ZrAl4C4 [No. 164] was studied in r2SCAN, where its resistivity at 300 K with current parallel to a equals 65 μΩ·cm and its electrical resistivity along the c axis at 300 K equals 1400 μΩ·cm. Within r2SCAN+D4, BaMg2P2O8 [R-3] is found to have a static relative permittivity of 8.5. Within r2SCAN, Fr2SbCl5 [No. 107] is found to have a r²SCAN energy gap without spin-orbit interaction of 3.36 eV. BaCu2SnTe4 [No. 152] (temperature: 600, bands: hse06, carriers: electrons, doping: 19) was studied in perturbation theory (r2SCAN), where its high-frequency dielectric constant used as input to AMSET equals 11.3. Zr4InSnC2 [No. 187] was studied in PBEsol+SOC, where its transition temperature T_c calculated with μ* set to 0.10 equals 0.00 K and its transition temperature T_c calculated with μ* set to 0.16 equals 0.00 K. Pt2Ag2Au3 [No. 12] was studied in r2SCAN, where its V/N equals 16.7 Å³/atom. MgHg2S3 [No. 9] was studied in HSE06, where its V/N equals 24.8 Å³/atom. Within r2SCAN+U, K2ZnMnCl6 [No. 148] is found to have an electron band mass of 0.43 m_e.